SevenNet-0 (machine-learned potential) gives OI-hafnium oxide a unit-cell volume (24 atoms) of 279.6 Å³ and a volume per atom of 11.65 Å³.